Computed values

formula; space group; functional; result
LaNi4Ag; F-43m; r2SCAN meta-GGA; "largest site-resolved magnetic moment 0.44 μB; μ_0M_s 0.19 T; absolute value of the spin polarization at EF 60 %; energy advantage of parallel spin alignment over the best alternative arrangement 16 meV per magnetic atom"
Zn2STe; P-4m2; PBEsol on HSE06 bands + spin-orbit coupling; "one-third of the trace of the electron mobility tensor at 300 K 524.7 cm2/V·s; mobility of electrons within the basal plane at T = 300 K 501.9 cm2/V·s; μn (∥ c, T = 300 K) 570.4 cm2/V·s; μh (300 K, directional average) 184.7 cm2/V·s; μh (⊥ c, 300 K) 224.1 cm2/V·s; hole drift mobility μp (∥ c, T = 300 K) 105.8 cm2/V·s"